tetragonal Fe6CoIr in P4/mmm, tetragonal by r2SCAN with spin–orbit coupling -> magnetic anisotropy constant K -3.02 MJ/m³, magnetocrystalline energy -0.26 meV per magnetic atom, spin-only saturation magnetization μ₀M_s 2.32 T
orthorhombic Mg5BiSb2 in Immm, orthorhombic, recoil-free γ-ray resonance absorption by antimony-121 by r2SCAN+rVV10 -> Sb IS vs. InSb 0.99 mm/s, Mössbauer quadrupole coupling of antimony -4.94 mm/s, main component Vzz of the EFG tensor at Sb 11.3 ×10²¹ V/m², ηQ(Sb) 0.38
tetragonal LaScMgZn in P4mm, tetragonal by DFT (r2SCAN) -> Im ε_inter at ħω = 0.5 eV 70, Im ε_inter at ħω = 0.75 eV 52, Im ε_inter at ħω = 1 eV 44, Im ε_inter at ħω = 1.25 eV 34, Im ε_inter at ħω = 1.5 eV 26, Im ε_inter at ħω = 2 eV 19
Zr4NbRu5 in P4/mmm by DFT (r2SCAN) -> calculated bandgap 0.0 eV
PtCu2Au2 in Cmmm by DFT (r2SCAN) (remark: elastically unstable) -> elastic tensor component C11 258 GPa, elastic tensor component C12 157 GPa, elastic tensor component C13 104 GPa, elastic tensor component C22 199 GPa, elastic tensor component C23 139 GPa, elastic tensor component C33 254 GPa
trigonal Mg3AsP in P3m1, trigonal by r2SCAN+rVV10 -> volume per atom 20 Å3/atom
rhombohedral Mg4Pt2Ag in R-3m, rhombohedral, V_Ag⁰, cell size N_atoms = 28 by r2SCAN+SOC -> density of states within about 0.4 eV of the Fermi energy 0.314 states/eV per atom
CaSnSiO5 in C2/c by BEEF-vdW -> bulk modulus 108 GPa